[PBEsol+DMFT] MnP-type rhodium monoarsenide (RhAs), -1.6% uniaxial strain along [001]: electronic specific-heat coefficient γ = 2.088 mJ/(mol K²)
[PBEsol+DMFT] Ni1 Rh1 Zr6 (Pm-3): electronic specific-heat coefficient γ = 22.104 mJ/(mol K²)
[PBEsol+DMFT] VWB2 (Amm2): electronic specific-heat coefficient γ = 5.008 mJ/(mol K²)
[PBEsol+DMFT] Ir1 Mg1 Ti2 (Fm-3m), on the lattice of MgSc2Ir: electronic specific-heat coefficient γ = 17.068 mJ/(mol K²)
[PBEsol+DMFT] Mg1 Ni5, (010)-oriented slab, about 11 Å thick: electronic specific-heat coefficient γ = 111.54 mJ/(mol K²)
[PBEsol+DMFT] Co1 Cr1 Ta2 (Fm-3m): electronic specific-heat coefficient γ = 20.952 mJ/(mol K²)
[PBEsol+DMFT] inverse Heusler Ti2FeGa (F-43m): electronic specific-heat coefficient γ = 21.612 mJ/(mol K²)
[PBEsol+DMFT] CaCuO2 (P4/mmm), -1.6% biaxial strain in the (110) plane: electronic specific-heat coefficient γ = 3.672 mJ/(mol K²)
[PBEsol+DMFT] Al1 Ti1 Y1 (P4/nmm), on the lattice of YHfAl: electronic specific-heat coefficient γ = 11.319 mJ/(mol K²)
[PBEsol+DMFT] Al3 Fe2(001) surface (I4/mmm), 7.1 Å film: electronic specific-heat coefficient γ = 10.970 mJ/(mol K²)
[PBEsol+DMFT] Mn1 Ti2 V2 (I4/mmm): electronic specific-heat coefficient γ = 18.395 mJ/(mol K²)
[PBEsol+DMFT] K1 O3 Ru1 (R-3), +4.5% biaxial strain in the (0001) plane: electronic specific-heat coefficient γ = 4.370 mJ/(mol K²)